First-principles data

AgRhF6 (P-1); r²SCAN shifted to the HSE06 gap; calculated optical absorption onset relative to Eg: 0.05 eV; direct absorption edge (α = 10 μm⁻¹): 1.62 eV; direct contribution to the absorption coefficient at 589 nm: 81 per μm; ideal solar cell efficiency η (thickness L = 0.5 μm, direct absorption): 29.2 %
Bi2O2(SO4) (C2/c), electron self-trapping; r2SCAN; trapping energy: 0.14 eV; trap level below the conduction band edge: 1.44 eV; lattice deformation energy: 1.30 eV
Hf6NbRh5 (Immm); r2SCAN; unscreened intraband plasma energy: 3.82 eV; lowest bare plasma energy over all polarisations: 3.33 eV; lowest plasmon energy: 12.72 eV; quasi-static Q_LSPR (−ε1/ε2) at 633 nm: 0.21; solar energy absorption of an opaque layer: 39 %; luminous transmittance of a 10 nm thick film: 25 %
TiAl3-type VPt3, temp. 300 K; r2SCAN (remark: metallic, and in good metals electrons carry most of the heat; the lattice part leaves out scattering by electrons, so may be too high); lattice thermal conductivity along the a axis: 6.3 W/(m K); κL along b: 6.3 W/(m K); κL along c: 5.7 W/(m K)
CaAgBi (P63mc), Sn on Bi's site; r²SCAN+rVV10 with HSE06 band edges (remark: Its formation energy is below zero at every Fermi level, so either the crystal takes up this defect in bulk, or a competing phase that would limit it isn't listed); ε(-1/0) − Ev: 0.00 eV; Ec − ε(-1/0): 0.12 eV
stannite-type CuZn2InSe4; r2SCAN; electron Fröhlich parameter αe: 0.218; polaron binding energy for electrons: 6.0 meV; e⁻ polaron eff. mass: 0.091 m_0; hole Fröhlich coupling constant: 0.583; polaronic binding energy of a hole: 16 meV
β-MgMoO4 (C2/m), holes; HSE06 + SOC (remark: The holes are so heavy that they may hop rather than move in bands, which the calculation assumes); S (900 K, doping 1e+18 cm⁻³): 863 μV K⁻¹; S (900 K, doping 1e+19 cm⁻³): 665 μV K⁻¹; S (900 K, doping 1e+20 cm⁻³): 467 μV K⁻¹; S (900 K, doping 1e+21 cm⁻³): 273 μV K⁻¹
P63/mmc K3P (10-10)/I4/mmm Bi2O2Se (112) interface; r²SCAN+rVV10; work per unit area to separate the interface into two free surfaces: 0.88 J/m2; shortest interatomic distance across the interface: 2.56 angstrom